Calculated properties

| Compound | Space group | System | Theory | Remark | Result |
|---|---|---|---|---|---|
| tungsten boride W2B3 | Imm2 | - | r²SCAN | - | imaginary part of the interband dielectric function at 3 eV 14; imaginary part of the interband dielectric function at 5 eV 10 |
| intermetallic CaPdAg4 | F-43m | - | r²SCAN | - | Fermi-level DOS projected onto Ca 3d orbitals (per eV per Ca atom) 0.23; Fermi-level DOS projected onto Pd 4d orbitals (per eV per Pd atom) 0.16; Fermi-level DOS projected onto Ag 4d orbitals (per eV per Ag atom) 0.033 |
| C4GeSi3Ta2 | I-4m2 | - | r²SCAN | - | softest optical mode frequency at q = 0 (negative if unstable) 61.12 cm^-1 |
| vanadium aluminum carbide V3AlC | Cmcm | - | r²SCAN | - | Fermi-level DOS projected onto V 3d orbitals (per eV per V atom) 0.66; Fermi-level DOS projected onto Al 3p orbitals (per eV per Al atom) 0.072; Fermi-level DOS projected onto C 2p orbitals (per eV per C atom) 0.032 |
| intermetallic Au3Sn | Fm-3m | - | BEEF-vdW | doubtful | ⟨v_F⟩ 11.45 10⁵ m/s |
| beryllium cadmium tin phosphide BeCdSn2P4 | I-4 | (100)-oriented surface | the study of adsorption in HSE06+D4 (starting from r²SCAN's structures) | - | HSE06-D4 adsorption energy of CO -0.52 eV |
| ClNiSe | Pmmn | - | r²SCAN+rVV10 | - | bare plasma frequency ω_pl 2.51 eV; √⟨v_F²⟩ 3.72 ×10⁵ m/s; bulk resistivity × electron mean free path 32.7 ×10⁻¹⁶ Ω m²; minimum plasma frequency 1.44 eV; Drude plasma energy (maximum over directions) 3.47 eV; ρλ along the most favorable axis 22.3 ×10⁻¹⁶ Ω m² |
| Mn2NP2Sr2 | C2/m | - | r²SCAN | - | critical temperature for antiferromagnetic order 684 K; mean-field estimate of the ordering temperature 1260 K; paramagnetic Curie–Weiss temperature -945 K; magnon bandwidth W 196 meV; maximum magnon propagation speed 61 km s⁻¹; lowest spin-wave speed c_min 28 km s⁻¹ |